Simulation summary

tetragonal Ag₂HgO₂ (space group P4₃2₁2, tetragonal) by PBE -> ρ 8.61 g/cm3, formation energy with respect to competing phases -6 meV per atom, E_coh per atom 2.48 eV atom⁻¹
triclinic CuPtF₆ (space group P1̄, triclinic) by PBE -> ρ 5.85 g/cm3, formation energy with respect to competing phases -59 meV per atom, E_coh per atom 3.41 eV atom⁻¹
tetragonal Ba₃VO₅ (space group I4/mcm, tetragonal) by r2SCAN -> ρ 5.75 g/cm3, formation energy with respect to competing phases -10 meV per atom, E_coh per atom 5.72 eV atom⁻¹
scheelite-type yttrium orthoarsenate by r2SCAN -> ρ 5.41 g/cm3, formation energy with respect to competing phases 7 meV per atom, E_coh per atom 5.67 eV atom⁻¹ [expt.: YAsO4 (chernovite, I41/amd): density 4.866 g/cm³ (single crystal, calculated from X-ray cell)]
EuTaN2 (space group Fd-3m) by r2SCAN -> ρ 11.77 g/cm3, E_coh per atom 6.28 eV atom⁻¹, density of states at the Fermi level 0.41 per eV per atom
trigonal Bi₂Te (space group P3̄m1, trigonal) by PBEsol -> ρ 8.91 g/cm3, density of states at the Fermi level 0.05 per eV per atom
tetragonal Cs₂AgCl (space group P4/mmm, tetragonal) by r2SCAN -> ρ 4.32 g/cm3, formation energy with respect to competing phases 67 meV per atom, E_coh per atom 2.44 eV atom⁻¹
trigonal Hg₃SbF₆ (space group P3̄1m, trigonal) by r2SCAN+rVV10 -> ρ 8.48 g/cm3, formation energy with respect to competing phases -16 meV per atom, E_coh per atom 2.88 eV atom⁻¹, density of states at the Fermi level 0.08 per eV per atom
hexagonal LiEu₂CuSb₂ (space group P6̄m2, hexagonal) by r2SCAN -> ρ 6.75 g/cm3, formation energy with respect to competing phases 23 meV per atom, E_coh per atom 3.44 eV atom⁻¹, density of states at the Fermi level 0.15 per eV per atom
orthorhombic Rb₃I₂Cl₃ (space group Cmcm, orthorhombic) by PBE -> ρ 2.41 g/cm3, formation energy with respect to competing phases 26 meV per atom, E_coh per atom 2.62 eV atom⁻¹
trigonal SnPo (space group P3̄m1, trigonal) by r2SCAN+rVV10 -> ρ 7.05 g/cm3, formation energy with respect to competing phases 36 meV per atom, E_coh per atom 3.08 eV atom⁻¹, density of states at the Fermi level 0.05 per eV per atom
cubic CsTi₄Sb₁₂ (space group Im3̄, cubic) by r2SCAN -> ρ 6.10 g/cm3, formation energy with respect to competing phases 181 meV per atom, E_coh per atom 3.13 eV atom⁻¹, density of states at the Fermi level 0.50 per eV per atom
cubic Pt₄Zn₅Ge₃ (space group P4̄3m, cubic) by r2SCAN -> ρ 10.64 g/cm3, formation energy with respect to competing phases 49 meV per atom, E_coh per atom 3.86 eV atom⁻¹, density of states at the Fermi level 0.39 per eV per atom
MgCrO3 (space group P-1) by r2SCAN+U -> ρ 4.21 g/cm3, formation energy with respect to competing phases 68 meV per atom
trigonal Hf₄N₅I (space group P3̄m1, trigonal) by PBE -> ρ 10.22 g/cm3, E_coh per atom 6.71 eV atom⁻¹
NaBe2F5 (space group P321) by r2SCAN+rVV10 -> ρ 2.73 g/cm3, formation energy with respect to competing phases 61 meV per atom, E_coh per atom 5.03 eV atom⁻¹
tetragonal lanthanum orthoarsenate (LaAsO₄) (space group I4₁/amd, tetragonal) by r2SCAN -> ρ 5.13 g/cm3, E_coh per atom 5.62 eV atom⁻¹
hexagonal Ba₃MnN₃ (space group P6₃/m, hexagonal) by r2SCAN -> ρ 5.31 g/cm3, formation energy with respect to competing phases -56 meV per atom, E_coh per atom 4.21 eV atom⁻¹, density of states at the Fermi level 0.33 per eV per atom
CsTl2F7 (space group I4/mmm) by r2SCAN -> ρ 7.10 g/cm3, formation energy with respect to competing phases 106 meV per atom, E_coh per atom 3.23 eV atom⁻¹
orthorhombic Ca₄In₂N (space group Cmmm, orthorhombic) by r2SCAN -> ρ 3.86 g/cm3, formation energy with respect to competing phases -33 meV per atom, E_coh per atom 3.35 eV atom⁻¹, density of states at the Fermi level 0.30 per eV per atom [expt.: Ca4In2N (tetragonal): density 3.82 g/cm³ (X-ray density from lattice parameters)]
tetragonal SmPt₂Si₂ (space group I4/mmm, tetragonal) by PBE -> ρ 10.87 g/cm3, formation energy with respect to competing phases 81 meV per atom, density of states at the Fermi level 0.33 per eV per atom
orthorhombic Ag₅Fe₃Al₂S₁₀ (space group C222, orthorhombic) by r2SCAN -> ρ 4.27 g/cm3, formation energy with respect to competing phases 18 meV per atom, E_coh per atom 3.87 eV atom⁻¹
rhombohedral Ni₄P₇ (space group R3, rhombohedral) by r2SCAN -> ρ 4.75 g/cm3, formation energy with respect to competing phases 181 meV per atom, E_coh per atom 4.11 eV atom⁻¹, density of states at the Fermi level 0.38 per eV per atom
cubic RhIr₆Al (space group Fm3̄m, cubic) by r2SCAN -> ρ 18.96 g/cm3, formation energy with respect to competing phases 52 meV per atom, E_coh per atom 6.71 eV atom⁻¹, density of states at the Fermi level 0.68 per eV per atom
monoclinic KNaCdTe₂ (space group P2/m, monoclinic) by r2SCAN -> ρ 4.10 g/cm3, formation energy with respect to competing phases -12 meV per atom, E_coh per atom 2.50 eV atom⁻¹
tetragonal ScTaC₂ (space group I4₁/amd, tetragonal) by PBE -> ρ 8.90 g/cm3, E_coh per atom 7.67 eV atom⁻¹, density of states at the Fermi level 0.14 per eV per atom
tetragonal disodium peroxide (Na₂O₂) (space group P4₂/mnm, tetragonal) by r2SCAN+rVV10 -> ρ 2.07 g/cm3, formation energy with respect to competing phases 91 meV per atom, E_coh per atom 3.13 eV atom⁻¹ [expt.: Na2O2 (hexagonal, P-62m): density 2.6 g/cm³]
tetragonal beryllium tungstate (BeWO₄) (space group I4₁/a, tetragonal), without spin polarization by r2SCAN -> ρ 8.43 g/cm3, E_coh per atom 6.23 eV atom⁻¹
Lu3AuN (space group Pm-3m) by r2SCAN -> ρ 12.55 g/cm3, formation energy with respect to competing phases 108 meV per atom, E_coh per atom 5.39 eV atom⁻¹, density of states at the Fermi level 0.88 per eV per atom
tetragonal MoAg (space group P4/nmm, tetragonal) by PBEsol -> ρ 10.47 g/cm3, mean NN distance 2.668 Å, cell parameter a 3.254 Å, cell parameter along the c axis 6.106 Å, mean Mo-site bond distance (CN = 14) 2.929 Å
tetragonal Cs₂CdS₂ (space group I4/mmm, tetragonal) by r2SCAN+rVV10 -> ρ 3.47 g/cm3, formation energy with respect to competing phases 170 meV per atom, E_coh per atom 2.86 eV atom⁻¹
monoclinic Ca₄BiO(BO₃)₃ (space group Cm, monoclinic) by r2SCAN -> ρ 4.06 g/cm3, formation energy with respect to competing phases 10 meV per atom, E_coh per atom 6.06 eV atom⁻¹